DFT results

Na<sub>2</sub>AgSiO<sub>4</sub> (space group C2/c, No. 15) / DFT (r2SCAN) / conventional cell volume 428.2 Å³ / number of formula units Z 4 / volume per atom 13.38 Å³
LaCoTe (space group F-43m) / SevenNet-0 (machine-learned potential) / conventional cell volume (Z = 4) 281.2 Å³
MnNi<sub>10</sub> (space group C2/m, No. 12) / PET-OMat-S (machine-learned potential) / conventional cell volume (22 atoms) 240.8 Å³ / volume per atom 10.94 Å³
RuNi<sub>4</sub>Al<sub>5</sub> (space group P4/mmm, No. 123) / MACE-MPA-0 (machine-learned potential) / conventional cell volume (10 atoms) 123.9 Å³ / volume per atom 12.39 Å³